First-principles data

| Compound | Symmetry | Method | Remark | Maximum local magnetic moment [Bohr magnetons] | Magnetic polarization J [T] | Energy gain of the FM state over the most stable alternative spin configuration [meV per magnetic atom] |
|---|---|---|---|---|---|---|
| triclinic Ba₇CaO₃₆Ti₂₀ | P1 | r2SCAN+U | - | 0.70 | 0.06 | -45 |
| orthorhombic CuMg₅O₆ | Pmma | r2SCAN+U | the magnetic order is undecided | 0.68 | 0.10 | 0.0 |